First-principles data

formula, space group, system, functional, result
NiFe₃O₆, Cmmm, -3% uniaxial strain along [001], MS0, "near-Fermi-level density of states (DOS, window half-width ≈ 0.2 eV) 0.170 states/eV per atom; electron spin polarization in an energy window around E_F -28.00 %; max. atomic spin moment m_s 4.005 μB"
NaLi₂YAs₂, P3̄m1, -, GGA-PBEsol, lowest ω_opt(Γ) (< 0 if imaginary) 117.3 cm⁻¹